MnFePd₃Co₃ (space group P2/m, monoclinic) was studied in LDA (remark: another spin order may be lower), where its magnetic moment equals 11.85 μB per formula unit. Gd₃MoO₆ (space group R-3, rhombohedral) was studied in PBEsol+SOC (remark: doubtful), where its magnetic moment equals 20.86 μB per formula unit. Within r²SCAN+rVV10, LaNiGe (space group P2₁3, cubic) is found to have a magnetic moment of 0.00 μB per formula unit. CoNiAl2 (space group Fm-3m) was studied in AM05, where its magnetic moment equals 0.00 μB per formula unit. Within r²SCANh, MgZnS₂ (space group Pca2₁, orthorhombic) is found to have a magnetic moment of 0.00 μB per formula unit. Within r²SCAN+U, La₈YCu₇O₂₄ (space group Pm-3m, cubic) is found to have a magnetic moment of 1.74 μB per formula unit. Within PBE, Hf₂CoGeSi₃ (space group Cmcm, orthorhombic) is found to have a magnetic moment of 0.00 μB per formula unit. Within r²SCAN, Li5Mn3Sb4 (space group P-43m) is found to have a magnetic moment of 14.00 μB per formula unit.